Calculated properties

[EAM (force field)] Ta in Im-3m: unit cell volume = 36.02 Å³, number of atoms in the cell = 2
[SevenNet-0 (machine-learned potential)] GeSc₂SeTe₃ in Imm2: unit cell volume (Z = 2) = 393.6 Å³
[r2SCAN] Ni4Ge3Si in P21/m: unit cell volume = 207.0 Å³, number of formula units Z = 2
[r2SCAN+D3(BJ)] WMoS₄ in Cm: unit cell volume (12 atoms) = 214.9 Å³
[rigid-ion Morse (force field)] ZrSi3O8 in Fmm2: unit cell volume (48 atoms) = 1017 Å³, volume per atom = 21.18 Å³
[PET-MAD-S 1.6 (machine-learned potential)] Pb₂Ge in Fm3̄m: unit cell volume (Z = 4) = 368.2 Å³
[HISS] Y₄Sn₃Si₅ in C2: unit cell volume = 546.0 Å³, number of atoms in the cell = 24
[r2SCAN] MnRu₂Al in R3̄m: unit cell volume (hexagonal axes, 12 atoms) = 157.7 Å³
[r2SCAN+rVV10] K₂AgTaSe₄ in Fddd: unit cell volume (64 atoms) = 1905 Å³
[PET-OMat-S (machine-learned potential)] Co₆HfTaTiSi₆ in Fmm2: unit cell volume = 779.7 Å³, number of formula units Z = 4
[PET-OMat-S (machine-learned potential)] TaWNb₄ in Cmmm: unit cell volume = 214.3 Å³, number of atoms in the cell = 12
[HSE06] spinel-type K₂Hg(CN)₄: unit cell volume (Z = 8) = 2157 Å³
[r2SCAN] Pd₃BH in R3c: unit cell volume (hexagonal axes, Z = 6) = 338.1 Å³, volume per atom = 11.27 Å³
[r2SCAN] Zr₂Cd in I4/mmm: unit cell volume = 133.5 Å³, number of formula units Z = 2, volume per atom = 22.25 Å³
[r2SCAN0] KLi₂Bi in R3̄m: unit cell volume (hexagonal axes) = 348.7 Å³, number of atoms in the cell = 12
[PET-OMAD-S+D3(BJ) (machine-learned potential)] Mg₆P₃Br₂Cl in R32: unit cell volume (hexagonal axes) = 816.9 Å³, number of formula units Z = 3, volume per atom = 22.69 Å³
[rVV10] Zr₄S₂Se₃Te₃ in P3m1: unit cell volume = 325.4 Å³, number of formula units Z = 1
[r2SCAN] Mg₂TaPt₃ in P4/mmm: unit cell volume (6 atoms) = 94.26 Å³
[r2SCAN] ScAgCuIn in F4̄3m: unit cell volume = 283.1 Å³, number of atoms in the cell = 16
[PBEsol] Cu2ZnSnS4 in I-42m: unit cell volume = 311.9 Å³, number of formula units Z = 2
[PBEsol] La₃Zn₂Cd₄ in C2/m: unit cell volume = 434.8 Å³, number of formula units Z = 2
[HSE03+SOC] Pd₂AgGa in I4/mmm: unit cell volume (Z = 2) = 122.4 Å³
[r2SCAN+rVV10] CsKSnF4 in Pnma: unit cell volume = 576.8 Å³, number of formula units Z = 4
[r2SCAN] Gd3BiO3 in C2/m: unit cell volume (28 atoms) = 549.6 Å³